Calculated properties

DFT-PBEsol predicts that a (10-10) film of InNi2Mg (around 11 Å in thickness, indices relative to the ordered structure's axes) has a length of lattice vector a of 4.262 angstrom, a b of 7.552 angstrom, an average nearest-neighbor distance ⟨dNN⟩ of 2.454 angstrom and a height difference Δz between the highest and lowest atoms of 9.708 angstrom.

r2SCAN with HSE06 band edges gives substitutional nitrogen on the oxygen site (N_{O}) in monazite-type SrSeO4 (4e (0.33, 0.61, 0.02)) (remark: further charges may be stable) a ZPL for capture of a valence-band hole (initial charge state -1) of 3.33 eV, a lattice reorganization energy λ (h⁺ capture, initial q = -1) of 1.71 eV, an average vibrational quantum for hole capture by a center of charge -1 of 48 meV, a classical activation barrier to radiationless hole capture at a centre of charge -1 of 0.39 eV, an Eem (radiative h⁺ capture, initial charge -1) of 1.63 eV and a PL band width W(300 K) for hole capture by the -1 state of 0.79 eV.

r2SCAN+U gives cubic ZrAmCrEuO6 (space group F-43m) a spontaneous magnetization of 1.47 T and a spin polarization at EF of 100 %.

optB88-vdW predicts that Ca2Pd3Si (space group R-3m) (remark: doubtful: it includes the strain energy of another functional's geometry) has an E_form of -0.83 eV per atom.

DFT-r2SCAN predicts that Hf2ZnAl3 (space group R-3m) has a CIE L* of 80, a colour parameter a* of -1, a color parameter b* of 2 and a CIE 1976 a,b chroma of 2.

revPBE predicts that monoclinic WCeO4Cl (space group Pc) has a net spin moment of 0.14 μB/atom.

DFT-r2SCAN predicts that tetragonal Fe5Nb2SiB2 (space group P4/mbm) has an electric field gradient Vzz at B of 0.04 ×10²¹ V/m², a B quadrupolar asymmetry parameter ηQ of 0.75, a magnitude of the B quadrupole coupling constant of 0.042 MHz and a highest-frequency B NQR line of 0.023 MHz.

DFT-PBEsol predicts that Sn3Si2 (space group Imm2) has an E_form of 0.14 eV per atom.